DFT results

According to PBEsol, NiMgH₃ (Pm3̄m) has a unit cell volume of 36.29 Å³ and a number of atoms in the cell of 5.
According to PBE, TaCl₄ (Immm) has a unit cell volume of 631.2 Å³ and a number of formula units Z of 4.
At the PBEsol level, Rh5Pt (P4/mmm) shows a unit cell volume of 82.53 Å³, a number of atoms in the cell of 6 and a volume per atom of 13.76 Å³.
According to PBEsol, Pb₃MgS₂SeTe (I4mm) has a unit cell volume (Z = 4) of 866.3 Å³.
According to PBE, FeZnO₂ (Pmmm) has a unit cell volume of 40.69 Å³ and a number of atoms in the cell of 4.
At the SCAN+rVV10 level, HgCd₃SSe₃ (Amm2) shows a unit cell volume (16 atoms) of 441.2 Å³ and a volume per atom of 27.58 Å³.
At the PBEsol level, gamma-Ca₂SiO₄ shows a unit cell volume of 380.4 Å³, a number of atoms in the cell of 28 and a volume per atom of 13.59 Å³.
According to r2SCAN, Nb₃ZnNaO₉ (Cc) has a unit cell volume (56 atoms) of 681.5 Å³.